Computed values

| Compound | Symmetry | System | Theory | Remark | Result |
|---|---|---|---|---|---|
| a-InGaZnO (atomic ratio In:Ga:Zn:O = 14.3:14.3:14.3:57.1) | - | Sr replacing In, avg. over sites | HSE06 hybrid DFT | this method missed its lab check; a learned potential made the glass | vertical level above valence band (charge 0 to -1) 2.35 eV; vertical level below conduction band (charge 0 to -1) 0.38 eV |
| ordered CaIrGa₀.₅Al₁.₅ | Cm, #8 | - | r2SCAN meta-GGA | - | mean Bader charge (Ca) 1.39 e; mean Bader charge (Ir) -3.54 e; mean Bader charge (Ga) -0.05 e; mean Bader charge (Al) 1.45 e |